Calculated properties

DFT-PBEsol predicts that a neutral vacant Zr site (Va(Zr)) (site 2 of 3) in Zr6CrN7 (space group R-3m, no. 166) (supercell size: 42 atoms) (remark: doubtful: it relaxed to a cell whose proportions differ from the given one's by over 8%) has a density of states within about 0.4 eV of the Fermi level of 0.273 states/eV per atom, a spin polarisation near the Fermi level of -15.22 %, a net spin moment of the cell of 5.902 μB and a largest spin moment on one atom of 1.884 μB.

DFT-r2SCAN predicts that Ca4MgNiSi2 (space group I4/mcm) has a formation energy of -0.35 eV/atom.

DFT-r2SCAN predicts that ordered CdGe0.5Si0.5P2 (space group I-4, no. 82) (at T = 600 K) has a lattice thermal conductivity (a) of 5.8 W/(m K), a lattice thermal conductivity (b) of 5.8 W/(m K) and a lattice thermal conductivity (c) of 5.4 W/(m K).

DFT (LDA) predicts that W2Cr (space group Cmcm, no. 63) has a density of states within about 0.2 eV of the Fermi level of 0.570 states/eV per atom.

DFT-r2SCAN predicts that AuSbF6 (space group P-1, no. 2) has an elastic constant (C44) of 5.0 GPa, an elastic constant (C55) of 7.2 GPa, an elastic constant (C66) of 9.0 GPa, an elastic constant (C14) of 4.0 GPa, an elastic constant (C15) of -0.8 GPa and an elastic constant (C16) of -0.3 GPa.

DFT-r2SCAN predicts that NiRh5Se8 (space group F-43m) has an interband ε2 (3 eV) of 12 and an interband ε2 (5 eV) of 4.3.

DFT-r2SCAN predicts that a neutral vacant Zn site (Va(Zn)) in AgZnGaSe3 (space group I-42d, no. 122) has a change of the net moment by a vacancy of 0.00 μB.

r2SCAN+U and HSE06 predicts that LiFePO4 (space group Cmcm) has a highest polar longitudinal frequency of 1160 cm-1.

DFT-r2SCAN gives corundum-type In2O3 (space group R-3c) (-1.5% biaxial strain in the (11-20) plane) a lowest optical phonon at the zone centre (negative if imaginary) of 130.0 cm⁻¹, a mean electronic relative permittivity of 4.435 and a long-wavelength refractive index (mean over directions) of 2.106. Experiment gives unstrained In2O3 (Ia-3) an electronic permittivity of 3.95 and a refractive index of 2.05 (298 K, at photon energy near the band gap).

DFT-r2SCAN gives CuSe2 (space group Pa-3) a density of 6.38 g/cm³, an energy above competing phases of 9 meV/atom, a cohesive energy of 3.11 eV/atom and a states at Fermi level of 0.57 per eV per atom.

DFT-HSE06 predicts that K2HOCl (space group P21/m, no. 11) (uniaxially strained by -1% along [001]) has a calculated band gap of 5.53 eV.

r2SCAN + SOC predicts that Y12Co6Te (space group Im-3, no. 204) has an orbital moments (spins along a, Y) of -0.003 μB and an orbital moments (spins along a, Co) of 0.042 μB.